Simulation summary

tetragonal Si$_2$CGe (#115)
functional: HSE
theoretical VBM–CBM gap: 0.00 eV

tetragonal YCo$_2$BGe (#107)
functional: optB88-vdW
theoretical VBM–CBM gap: 0.00 eV

ZrPd (P4/nmm)
functional: HSE
theoretical VBM–CBM gap: 0.00 eV

orthorhombic In$_2$Al$_2$N$_3$As (#35), at 4.5 GPa
functional: LDA
theoretical VBM–CBM gap: 0.00 eV

triclinic Sc$_2$Si$_4$O$_{11}$ (#2), at 1.5 GPa
functional: r²SCAN+rVV10
theoretical VBM–CBM gap: 4.71 eV

ScAl5N6 (P31m)
functional: DD-RSH-CAM
theoretical VBM–CBM gap: 5.95 eV

rutile vanadium(IV) oxide, udud magnetic order
functional: LDA
theoretical VBM–CBM gap: 0.00 eV
experiment: VO2 (phase not stated): band gap 0.67 eV (semiconducting state, below transition)

Co2Ag3Al3 (P4/mmm), at 10 GPa
functional: HSE
theoretical VBM–CBM gap: 0.00 eV

cubic Zr$_6$PtIn (#200)
functional: HSE
theoretical VBM–CBM gap: 0.00 eV

monoclinic YPtF$_7$ (#14)
functional: HSE
theoretical VBM–CBM gap: 4.65 eV

orthorhombic ordered Hf$_{0.25}$Zr$_{0.75}$C (#65)
functional: LDA
theoretical VBM–CBM gap: 0.00 eV

SrCaMgAsSb (Cmc21)
functional: DD-RSH-CAM
theoretical VBM–CBM gap: 1.64 eV

cubic Zr$_2$Co$_3$RhIn$_2$ (#224)
functional: r²SCAN
theoretical VBM–CBM gap: 0.00 eV

orthorhombic Ru$_2$NiSn$_3$ (#65), lattice fixed to that of Fe$_2$NiSn$_3$
functional: BEEF-vdW
theoretical VBM–CBM gap: 0.00 eV

tetragonal AgCu$_4$Al$_2$ (1 0 0) surface (#139), 7.5 Å thick layer
functional: HISS
theoretical VBM–CBM gap: 0.00 eV

rhombohedral Li₄Sc₃USe₈ (R3̄m, rhombohedral)
functional: HSE
theoretical VBM–CBM gap: 0.30 eV

Na2PbGeSe4 (Cm)
functional: HSE
theoretical VBM–CBM gap: 2.21 eV

monoclinic SmY$_2$Ta$_3$O$_{12}$ (#15)
functional: HSE
remark: 4f levels left out
theoretical VBM–CBM gap: 5.74 eV

RbMnI2Br (I4cm)
functional: HSE
theoretical VBM–CBM gap: 3.64 eV

orthorhombic Na$_3$CoH$_6$ (#62)
functional: r²SCAN
theoretical VBM–CBM gap: 2.52 eV

rhombohedral Bi$_2$CdRhO$_6$ (#146)
functional: HSE
theoretical VBM–CBM gap: 0.11 eV

orthorhombic carborundum (#40)
functional: HSE
theoretical VBM–CBM gap: 0.00 eV
experiment: SiC (6H, P63mc): band gap 3.02 eV (indirect)

tetragonal CuGaSnSe$_4$ (#82), -2% isotropic strain within the (001) plane
functional: HSE
theoretical VBM–CBM gap: 1.50 eV
experiment: unstrained CuGaSnSe4 (tetragonal): band gap 1.42 eV

orthorhombic AuAsTe (#29)
functional: HSE
theoretical VBM–CBM gap: 0.69 eV

triclinic Tl$_4$Nb$_2$S$_{11}$ (#2), at the r2SCAN+rVV10 geometry
functional: r²SCAN0
theoretical VBM–CBM gap: 2.67 eV

C10H10FNO3S (P-1)
functional: HSE
theoretical VBM–CBM gap: 2.49 eV

cubic BaCu$_3$Rh$_4$O$_{12}$ (#204)
functional: HSE
theoretical VBM–CBM gap: 0.00 eV

monoclinic Sc$_4$AsSb$_2$Bi (#10), -2.4% isotropic strain within the (001) plane
functional: OFR2
theoretical VBM–CBM gap: 0.00 eV

monoclinic Hf$_4$C$_3$ (#15)
functional: r²SCAN
theoretical VBM–CBM gap: 0.00 eV

Cd4Sn4PNAs6 (P1), on the lattice of Zn4Sn4PNAs6
functional: GGA-PBEsol
theoretical VBM–CBM gap: 0.00 eV

cubic Ag$_3$AuSeS (#199)
functional: HSE
theoretical VBM–CBM gap: 1.01 eV

Ba2LaAgTi4O12 (I4/mmm)
functional: HSE
theoretical VBM–CBM gap: 3.14 eV